1. Pt6In2H [Fm-3m, cubic]: r2SCAN meta-GGA Vzz at the In nucleus 0.00 ×10²¹ V/m², Vzz at the H nucleus 0.00 ×10²¹ V/m²
2. TiSe2S [P21/m, monoclinic]: r2SCAN meta-GGA density ρ 4.35 g/cc, energy relative to competing phases 42 meV per atom, cohesive energy 4.18 eV atom⁻¹
3. La2MgO4 [I4/mmm, tetragonal], (101) face, top layer MgO, then O and, on the other side, top layer O, then La: r2SCAN meta-GGA surface energy γ̄ (mean of top and bottom surfaces) 0.94 J/m², directionally averaged mean tensile surface stress f 0.6 N/m
4. V4Ni3 [P6/mmm]: HSE06 hybrid DFT cell volume per atom 11.8 A^3/atom
5. Hf2AlSi3 [Amm2, orthorhombic]: r2SCAN meta-GGA shear modulus 98.5 GPa, elastic modulus 237 GPa, negative ratio of transverse to axial strain 0.20, density ρ 7.86 g/cc, modulus of hydrostatic compression 130 GPa, universal anisotropy 0.41
6. YZnPO [R-3m, rhombohedral], T = 300 K: r2SCAN meta-GGA lattice contribution to the thermal conductivity parallel to a 9.8 W/m-K, lattice thermal conductivity along the b axis 9.8 W/m-K, c-axis phonon thermal conductivity kph 6.0 W/m-K
7. pyrochlore samarium stannate, T = 300 K: r2SCAN meta-GGA percentage ratio of third-order to harmonic forces under classical thermal sampling 14, percentage of the inverse lifetime of heat-carrying phonons due to four-phonon collisions 9, percent of lattice heat conduction due to interband phonon tunneling 9
8. non-crystalline HfO2-SiO2-Y2O3 (molar ratio 62.8:30.9:6.4): r²SCAN+rVV10 (remark: a learned potential made the glass) phonon heat capacity Cv(500 K) in the harmonic approximation 0.407 J g⁻¹ K⁻¹, phonon heat capacity Cv(600 K) in the harmonic approximation 0.424 J g⁻¹ K⁻¹
9. alpha-quartz silica [P3221, trigonal], substitutional Al on the Si site adjacent to an interstitial Cu atom: HSE06 hybrid DFT metastable (0/-1) level relative to the valence band maximum 7.31 eV, metastable (0/-1) level's depth below the conduction band minimum 0.47 eV
10. melilite-type Ba2CuGe2O7: r²SCAN+U calculated bandgap 2.37 eV
11. LuAlNb2O8 [Cm, monoclinic], fixed LuGaNb2O8 cell: DFT (PBEsol) (remark: without LO-TO splitting) highest optical phonon frequency at Γ 878 cm^-1
12. LaPd6P4 [P-6m2, hexagonal]: r2SCAN meta-GGA real part ε1 of the complex permittivity for 633 nm light -1.6, imaginary part of the dielectric constant at a wavelength of 633 nm 11
13. CaV0.5Mn0.5O3 [Pnma], random alloy: r²SCAN+U average magnitude of the local Mn spin moment (atomic spheres) 2.93 μB, average magnitude of the local V spin moment (atomic spheres) 0.33 μB
14. BaAgBr6 [R-3m, rhombohedral]: DFT (PBEsol) density of states within about 0.2 eV of the Fermi energy 0.352 states/eV per atom
15. non-crystalline La40O60, interstitial Ti atom: HSE06 hybrid DFT (remark: this method missed its lab check; a learned potential made the glass; only 2 of 5 sites gave a value) σ[ε_vert(+2→+3) − E_VBM] over sites 0.25 eV
16. NaLiSb2Se4 [R-3m, rhombohedral]: r2SCAN meta-GGA cell volume per atom 24.5 A^3/atom
17. Ge2Si [P2/m]: PET-MAD-S 1.6 (machine-learned potential) cell volume per atom 21.9 A^3/atom
18. perovskite potassium copper fluoride [I4/mcm, tetragonal]: r2SCAN meta-GGA Cu spin moment 0.73 μB [expt.: ordered moment 0.54 μB (tetragonal polytype, I4/mcm, for Cu)]
19. silver cyanate [P21/m, monoclinic]: r²SCAN+rVV10 rate of change of the band gap with pressure 14.2 meV/GPa, calculated volumetric deformation potential of the energy gap -0.34 eV, calculated volume deformation potential of the minimum direct band gap 0.45 eV, modulus of hydrostatic compression 24.4 GPa
20. CaB5O8(OH)·H2O [P21/c]: r²SCAN+rVV10 average Ca Bader charge 1.69 e, average H Bader charge 0.63 e, average B Bader charge 2.43 e, average O Bader charge -1.57 e
21. LiTl3U2S6 [C2/m, monoclinic]: r²SCAN+rVV10 Vzz at the Li nucleus -0.03 ×10²¹ V/m²
22. Pd2PtSn4 [C2/m, monoclinic]: r2SCAN meta-GGA average Bader volume of Pd 20.3 Å³, average Bader volume of Pt 22.9 Å³, average Bader volume of Sn 21.4 Å³
23. PtSiSb [Pbca, orthorhombic]: HSE06 hybrid DFT calculated bandgap 0.39 eV
24. La2PdAl10 [I4/mmm, tetragonal]: r2SCAN meta-GGA Vzz at the La nucleus 5.47 ×10²¹ V/m², EFG asymmetry parameter η at the La site 0.00, magnitude of CQ(La) 27.2 MHz, highest-frequency La NQR line 5.83 MHz, Vzz at the Pd nucleus 3.69 ×10²¹ V/m², EFG asymmetry parameter η at the Pd site 0.00
25. AuAgCl6 [P312, trigonal]: PBEsol0 (remark: doubtful) calculated min. direct gap 1.884 eV
26. Pt2NbGe [Pmma, orthorhombic]: r2SCAN meta-GGA density of states at the Fermi energy 0.56 per eV per atom
27. Sc5AuAl4 [P4/mmm, tetragonal], neutral Sc monovacancy (site 3 of 3), 40-site supercell: r²SCAN+SOC density of states within about 0.4 eV of the Fermi energy 0.520 states/eV per atom
28. CaZr2TeO8 [Cmmm, orthorhombic], Zr monovacancy: r²SCAN with HSE06 band edges (-1/-2) level relative to the valence band maximum 1.67 eV, (-1/-2) level's depth below the conduction band minimum 2.27 eV, (-2/-3) level relative to the valence band maximum 2.54 eV, (-2/-3) level's depth below the conduction band minimum 1.39 eV, (-3/-4) level relative to the valence band maximum 2.61 eV, (-3/-4) level's depth below the conduction band minimum 1.33 eV
29. TiSnPt2Se8 [P-1, triclinic], substitutional Sb on the Se site (site 4 of 4), substituted fraction x = 1/16: TM density of states within about 0.4 eV of the Fermi energy 0.278 states/eV per atom
30. Ba4Sb3 [I-43d, cubic]: r²SCAN+rVV10 N(EF) with SOC 0.75 per eV per atom
31. AsP5 [Cm], Se on P's site, site 2a at 0.26 0 0.14, in the growth that favours it most: r²SCAN+rVV10 with HSE06 band edges defect formation enthalpy with the Fermi energy at midgap 1.01 eV
32. Nb3Fe8Cu [R3m, rhombohedral]: r2SCAN meta-GGA (remark: metallic, and in good metals electrons carry most of the heat) bulk-to-shear modulus ratio 1.76, speed of longitudinal sound waves 5.76 km s⁻¹, transverse elastic wave velocity vt 3.27 km s⁻¹, Debye sound velocity vD 3.64 km s⁻¹, characteristic Debye temperature Θ 459 K, minimal lattice thermal conductivity (k_min) 1.2 W/m-K